Simulation summary

dialuminum triselenide (Al2Se3) in Cc, no. 9 was studied in r2SCAN with HSE06 band edges, where its p-type limit of E_F − E_V equals -0.10 eV and its n-type doping limit below the CBM equals 0.52 eV. CdMg2O3 in P-3m1, no. 164 was studied in r2SCAN with HSE06 band edges, where its p-type limit of E_F − E_V equals 0.64 eV and its n-type doping limit below the CBM equals 0.33 eV. Within r2SCAN with HSE06 band edges, Ag2HgS4Si in I-42m, no. 121 is found to have a p-type limit of E_F − E_V of 0.36 eV and an n-type doping limit below the CBM of 0.43 eV. cubic BaSnO3 in Pm-3m was studied in r2SCAN with HSE06 band edges, where its p-type limit of E_F − E_V equals 0.80 eV and its n-type doping limit below the CBM equals -1.70 eV. Within r2SCAN+rVV10 with HSE06 band edges, Ag2In2STe3 in C2, no. 5 is found to have a p-type limit of E_F − E_V of 0.01 eV and an n-type doping limit below the CBM of 0.13 eV. Mg2TaN3 in C2/m was studied in r2SCAN with HSE06 band edges, where its p-type limit of E_F − E_V equals 1.08 eV and its n-type doping limit below the CBM equals 0.02 eV. stannite CuInS4Zn2 in I-42m, no. 121 was studied in r2SCAN with HSE06 band edges, where its p-type limit of E_F − E_V equals 0.40 eV and its n-type doping limit below the CBM equals 0.42 eV. Cs4Mg3H10 in Cmce was studied in r2SCAN with HSE06 band edges, where its p-type limit of E_F − E_V equals 2.13 eV and its n-type doping limit below the CBM equals 0.19 eV.